Computed values

Calculations on Th3OsH4O4 (space group P4/mmm) with the RPA on the volume (on r²SCAN's orbitals) yield a volume by the RPA of 11.92 Å³ per atom.